At the r²SCAN level, NiRhPt2 [Cmmm] shows an optical reflectivity R at 450 nm of 71 %, an optical reflectivity R at 550 nm of 75 %, an optical reflectivity R at 633 nm of 76 % and an optical reflectivity R at 650 nm of 77 %.

According to r2SCAN+rVV10, BaNbAs [P4/nmm] has an optical reflectivity R at 450 nm of 42 %, an optical reflectivity R at 550 nm of 37 %, an optical reflectivity R at 633 nm of 35 % and an optical reflectivity R at 650 nm of 35 %.